Simulation summary

formula & symmetry & functional & result \\
\hline
BGa8Ir4 & I4_1/acd & r²SCAN & Drude plasma frequency 1.95 eV; √⟨v_F²⟩ 2.69 ×10⁵ m/s; product of resistivity and mean free path 37.5 ×10⁻¹⁶ Ω m²; lowest Drude plasma frequency 1.34 eV; ω_p,max 2.20 eV; best-axis ρλ 29.9 ×10⁻¹⁶ Ω m² \\
As4La2Ni3Ru & P-4m2 & r²SCAN & Drude plasma frequency 3.00 eV; √⟨v_F²⟩ 4.49 ×10⁵ m/s; product of resistivity and mean free path 27.9 ×10⁻¹⁶ Ω m²; lowest Drude plasma frequency 2.55 eV; ω_p,max 3.20 eV; best-axis ρλ 24.2 ×10⁻¹⁶ Ω m² \\
NSb2Sc2Ti2 & I4/mmm & r²SCAN & Drude plasma frequency 2.42 eV; √⟨v_F²⟩ 2.92 ×10⁵ m/s; product of resistivity and mean free path 26.9 ×10⁻¹⁶ Ω m²; lowest Drude plasma frequency 1.81 eV; ω_p,max 2.67 eV; best-axis ρλ 22.6 ×10⁻¹⁶ Ω m² \\
Ba4Br2PtS & P2/m & r2SCAN+rVV10 & Drude plasma frequency 1.56 eV; √⟨v_F²⟩ 2.98 ×10⁵ m/s; product of resistivity and mean free path 64.5 ×10⁻¹⁶ Ω m²; lowest Drude plasma frequency 0.58 eV; ω_p,max 2.39 eV; best-axis ρλ 29.0 ×10⁻¹⁶ Ω m² \\
Ga6Sr & P4/mmm & r²SCAN & Drude plasma frequency 5.20 eV; √⟨v_F²⟩ 8.70 ×10⁵ m/s; product of resistivity and mean free path 16.6 ×10⁻¹⁶ Ω m²; lowest Drude plasma frequency 2.99 eV; ω_p,max 6.00 eV; best-axis ρλ 12.9 ×10⁻¹⁶ Ω m² \\
AuGe3Te4Y8 & R-3m & r2SCAN+rVV10 & Drude plasma frequency 1.94 eV; √⟨v_F²⟩ 2.92 ×10⁵ m/s; product of resistivity and mean free path 40.1 ×10⁻¹⁶ Ω m²; lowest Drude plasma frequency 1.81 eV; ω_p,max 2.17 eV; best-axis ρλ 31.7 ×10⁻¹⁶ Ω m² \\
Ca3Au2Sn4 & C2/m & r²SCAN & Drude plasma frequency 3.66 eV; √⟨v_F²⟩ 6.04 ×10⁵ m/s; product of resistivity and mean free path 23.7 ×10⁻¹⁶ Ω m²; lowest Drude plasma frequency 2.91 eV; ω_p,max 4.03 eV; best-axis ρλ 19.9 ×10⁻¹⁶ Ω m² \\
Ga6Ir5 & Immm & r²SCAN & Drude plasma frequency 4.62 eV; √⟨v_F²⟩ 6.41 ×10⁵ m/s; product of resistivity and mean free path 16.6 ×10⁻¹⁶ Ω m²; lowest Drude plasma frequency 3.32 eV; ω_p,max 5.99 eV; best-axis ρλ 9.55 ×10⁻¹⁶ Ω m² \\
CoLu3 & Pnma & r²SCAN & Drude plasma frequency 1.78 eV; √⟨v_F²⟩ 1.70 ×10⁵ m/s; product of resistivity and mean free path 29.5 ×10⁻¹⁶ Ω m²; lowest Drude plasma frequency 1.38 eV; ω_p,max 2.09 eV; best-axis ρλ 22.6 ×10⁻¹⁶ Ω m² \\
Au2Cu5Pt & I4/mmm & r²SCAN & Drude plasma frequency 6.76 eV; √⟨v_F²⟩ 9.42 ×10⁵ m/s; product of resistivity and mean free path 10.4 ×10⁻¹⁶ Ω m²; lowest Drude plasma frequency 6.53 eV; ω_p,max 7.20 eV; best-axis ρλ 9.11 ×10⁻¹⁶ Ω m² \\
IrNiV6 & Pm-3 & r²SCAN & Drude plasma frequency 2.73 eV; √⟨v_F²⟩ 1.93 ×10⁵ m/s; product of resistivity and mean free path 14.3 ×10⁻¹⁶ Ω m² \\
AlB3Fe10 & Fm-3m & r²SCAN & Drude plasma frequency 2.59 eV; √⟨v_F²⟩ 2.48 ×10⁵ m/s; product of resistivity and mean free path 21.5 ×10⁻¹⁶ Ω m²; transport spin polarization 53 % \\
AgCo2Sc3 & P4/mmm & r²SCAN & Drude plasma frequency 3.68 eV; √⟨v_F²⟩ 4.68 ×10⁵ m/s; product of resistivity and mean free path 18.4 ×10⁻¹⁶ Ω m²; lowest Drude plasma frequency 1.17 eV; ω_p,max 4.43 eV; best-axis ρλ 13.1 ×10⁻¹⁶ Ω m² \\
AgAuN2Sr4 & Amm2 & r²SCAN & Drude plasma frequency 0.58 eV; √⟨v_F²⟩ 3.11 ×10⁵ m/s; product of resistivity and mean free path 516 ×10⁻¹⁶ Ω m²; lowest Drude plasma frequency 0.09 eV; ω_p,max 0.81 eV; best-axis ρλ 281 ×10⁻¹⁶ Ω m² \\
Nb2Mo4Si5 & Ibam & r²SCAN & Drude plasma frequency 2.74 eV; √⟨v_F²⟩ 2.67 ×10⁵ m/s; product of resistivity and mean free path 18.9 ×10⁻¹⁶ Ω m²; lowest Drude plasma frequency 1.83 eV; ω_p,max 3.49 eV; best-axis ρλ 12.7 ×10⁻¹⁶ Ω m² \\
AlB8Nb2Ta & P6/mmm & r²SCAN & Drude plasma frequency 5.75 eV; √⟨v_F²⟩ 6.84 ×10⁵ m/s; product of resistivity and mean free path 10.9 ×10⁻¹⁶ Ω m²; lowest Drude plasma frequency 4.63 eV; ω_p,max 6.24 eV; best-axis ρλ 9.18 ×10⁻¹⁶ Ω m² \\